Task: estimate the r2SCAN result for Sc3Pd4In (space group R-3m, #166).
Answer: Vzz at the In nucleus 1.01 ×10²¹ V/m², asymmetry parameter of the electric field gradient at In 0.00, absolute value of the nuclear quadrupole coupling constant of indium 18.9 MHz and highest zero-field quadrupole resonance frequency of the In nuclei 3.15 MHz

Q: What does LDA give for Nb2Mo5 (space group R-3m, #166)?
A: The calculated band gap is 0.00 eV.